Calculated properties

Crystal, Symmetry, Method, "σSH (r2SCAN, spin ∥ spin current) [ħ/e S/cm]", Intrinsic spin Hall conductivity calculated with r²SCAN [ħ/e S/cm]
eta-Hf3N2, R-3m, "r²SCAN, intrinsic part, bands filled at 300 K", 120, -365